Calculated properties

CdInN (space group P4/nmm)
functional: DFT (LDA)
volume per atom: 16.4 A^3/atom

Ba3SrPo4 (space group #221)
functional: vdW-DF-C09
volume per atom: 42.9 A^3/atom

W3Ru (space group Pm-3m)
functional: SevenNet-l3i5 (machine-learned potential)
volume per atom: 15.9 A^3/atom

Ba2Cu3F12 (space group #2)
functional: DFT (r2SCAN)
volume per atom: 13.1 A^3/atom